At the r2SCAN+rVV10 level, Bi2MgSe4 (space group R-3m) shows a mean phonon frequency ⟨ω⟩ for Bi atoms of 77 1/cm, a mean phonon frequency ⟨ω⟩ for Mg atoms of 190 1/cm and a mean phonon frequency ⟨ω⟩ for Se atoms of 125 1/cm.
According to r2SCAN with HSE06 band edges, a selenium vacancy defect in CuAl3As2Se2 (space group P-4m2) has a (2+/0) transition level above the valence band of 0.49 eV and a (2+/0) transition level below the conduction band of 1.54 eV.
At the DFT-r2SCAN level, Y7ZrW4N16 (space group P-1) shows an E_hull (compound itself excluded from the hull) of 22 meV/atom.
At the DFT-r2SCAN level, Ti3MoGa2C2 (space group P3m1) shows a ⟨V_Bader⟩(Ti) of 9.6 Å3, a ⟨V_Bader⟩(Mo) of 14.2 Å3, a ⟨V_Bader⟩(Ga) of 20.4 Å3 and a ⟨V_Bader⟩(C) of 11.9 Å3.
At the DFT-r2SCAN level, monoclinic Sr2CdWO6 (at 300 K) shows a lattice thermal conductivity of 2.7 W/mK, an isotopically pure lattice thermal conductivity of 2.7 W/mK, a polycrystalline lattice thermal conductivity (100 nm grain size) of 2.2 W/mK, a lattice thermal diffusivity αL of 1.1 mm²/s, a CV of 2.47 MJ/(m³ K) and an anharmonic phonon line width in % of frequency (heat-capacity-weighted average) of 3.8.
According to DFT-r2SCAN, TaRuIrPt (space group Pmmm) has an average partial charge on tantalum by Bader partitioning of 1.70 e, an average partial charge on ruthenium by Bader partitioning of -0.17 e, an average partial charge on iridium by Bader partitioning of -0.71 e and an average partial charge on platinum by Bader partitioning of -0.83 e.
According to r2SCAN+rVV10, AcHICl (space group R3m) has a shear modulus of elasticity of 15.1 GPa, an elastic modulus (E) of 37.5 GPa, a Poisson ratio (ν) of 0.24, a mass density of 5.70 g/cm3, a bulk modulus B of 19.8 GPa and a universal elastic anisotropy (AU) of 2.7.
At the revTPSS level, delta-TaN (space group Fm-3m) shows a formation energy from the elements of -0.94 eV atom⁻¹. When TaN (phase not stated) is measured, the formation enthalpy is -1.31 eV/atom (298 K).
According to r2SCAN+rVV10, C12H11Br2CuN3 (space group P21) has a distance to the convex hull of 281 meV/atom, a cohesive energy (E_coh) of 4.83 eV atom⁻¹ and a mass density of 2.21 g/cm3.
According to r2SCAN+rVV10, La4CSb2 (space group I4/mmm) has an average partial charge on lanthanum by Bader partitioning of 1.41 e, an average partial charge on carbon by Bader partitioning of -1.97 e and an average partial charge on antimony by Bader partitioning of -1.83 e.
At the vdW-DF-cx level, SnC2O4 (tin(II) oxalate) (space group C2/c) (-0.5% biaxial strain in the (001) plane) (remark: doubtful) shows a CBM effective mass of 3.75 m₀.
At the r2SCAN+rVV10 level, HgGeS (space group P3m1) shows an average partial charge on mercury by Bader partitioning of 0.01 e, an average partial charge on germanium by Bader partitioning of 0.78 e and an average partial charge on sulfur by Bader partitioning of -0.79 e.
At the HSEsol+SOC level, VPd2 (space group Immm) shows a DOS near EF (about ±0.4 eV) of 0.586 states/eV per atom.
According to DFT-r2SCAN, Ta7B2 (space group Pmmn) has a net magnetization of 0.00 μB/atom.
According to vdW-DF, Ti6CoS2 (space group P-62m) has a DOS near EF (about ±0.2 eV) of 0.690 states/eV per atom.
At the r2SCAN and r2SCAN+rVV10 level, GeO (germanium monoxide) (space group Pmn21) shows an optical dielectric constant of 6.20, an ε_ion of 5.36, an optical refractive index of 2.49, a birefringence Δn of 0.261, a reflectance R (hν < Eg) of 0.182 and an electronic contribution to the polarizability of 4.64 Å³ per formula unit. Experiment gives GeO (amorphous) a refractive index of 1.78.
According to DFT-r2SCAN, Ce2AgO2S2 (space group P-3m1) has an Ag 4d electron count per atom (filled states) of 9.7, a band center ε_4d − EF of occupied Ag states of -3.86 eV, a Ce 5d electron count per atom (filled states) of 1.4, a band center ε_5d − EF of occupied Ce states of -4.05 eV, a Ce 4f electron count per atom (filled states) of 1.0 and a band center ε_4f − EF of occupied Ce states of -1.35 eV.
At the DFT-r2SCAN level, BaPt2Cu (01-18) (space group R-3m) shows an E_surf of 0.99 J/m2.
According to r2SCAN0, Cs2ZnClI3 (space group Immm) has a calculated min. direct gap of 3.916 eV.
At the r2SCAN+rVV10 level, Sr2LaAl2Sb4 (space group C2/m) shows a ⟨V_Bader⟩(Sr) of 21.9 Å3, a ⟨V_Bader⟩(La) of 23.9 Å3, a ⟨V_Bader⟩(Al) of 12.8 Å3 and a ⟨V_Bader⟩(Sb) of 46.4 Å3.
At the DFT-r2SCAN level, Ti4Ga5Sn (space group P4/m) shows a plasma energy ħω_p of 2.97 eV, an RMS Fermi velocity of 3.83 ×10⁵ m/s, an electrical resistivity times electron MFP of 23.9 ×10⁻¹⁶ Ω m², a ħω_p,min of 2.50 eV, a Drude plasma energy (maximum over directions) of 3.17 eV and an electrical resistivity times electron mean free path (ρ·λ) for transport along the best axis of 21.7 ×10⁻¹⁶ Ω m².
According to DFT-PBEsol, FrCs2I3Cl6 (space group C2/m) has a formation energy from the elements of -1.26 eV atom⁻¹.
At the DFT-r2SCAN level, the (001) surface of ZrP2 (space group Pnma) (ending in P over P) shows a WF of 5.57 eV.
According to DFT-r2SCAN, Sc3Ni4Si4 (space group Immm) has a plasma frequency of 2.8 eV, a root mean square electron velocity on the Fermi surface of 0.32 ×10⁶ m/s, a logarithmic moment ωln of the Eliashberg function of 25 meV, a coupling-weighted RMS phonon energy of 29 meV, an electron-phonon coupling constant λ times mean square phonon energy of 220 meV² and a λ-weighted median phonon energy of 23 meV.
At the DFT-r2SCAN level, YCu6Zn6 (space group Immm) shows a formation energy from the elements of -0.20 eV atom⁻¹.
According to r2SCAN shifted to the HSE06 gap, Sr2ZnO2Cl2 (space group I4/mmm) has a refractive index extrapolated to infinite wavelength of 1.85, an optical dielectric constant of 3.41, an index of refraction at 589 nm of 1.88, a Δn (long-wavelength limit) of 0.015, a birefringence at a wavelength of 589 nm of 0.015 and an Abbe coefficient of 43.
At the DFT-r2SCAN level, TmIr (space group Pm-3m) shows an orbital-resolved DOS at EF for Tm 5d (eV⁻¹ per Tm atom) of 0.13 and an orbital-resolved DOS at EF for Ir 5d (eV⁻¹ per Ir atom) of 0.44.
According to DFT-HSE06, Si 2p3/2 core-level photoemission in La3Si6N11 (space group P4bm) has an EB referred to the valence-band maximum (VBM) of 99.16 eV.
According to r2SCAN+rVV10 with HSE06 band edges, a rhombohedral LiTaO3 (11-20)/zinc-blende AlSb (110) heterostructure has a hole barrier from LiTaO3 into AlSb of -4.54 eV and an electron barrier from AlSb into LiTaO3 of -0.85 eV.
At the DFT-HSE06 level, CaB2O4 (calcium metaborate) (space group P63) shows a calculated Eg (direct) of 7.83 eV and a calculated band gap in the presence of spin-orbit coupling of 7.83 eV.
According to DFT-r2SCAN, BiGaRh2S6 (space group P21/m) has a Bi 6s electron count per atom (filled states) of 1.9, a centre of gravity of the occupied Bi 6s states with respect to the top of the valence band of -10.54 eV, a Bi 6p electron count per atom (filled states) of 2.2, a Ga 4s electron count per atom (filled states) of 1.0, a centre of gravity of the occupied Ga 4s states with respect to the top of the valence band of -7.66 eV and a Ga 4p electron count per atom (filled states) of 1.6.
At the SCAN0 level, BaPdS2O6 (space group C2/c) shows a calculated bandgap energy of 4.15 eV.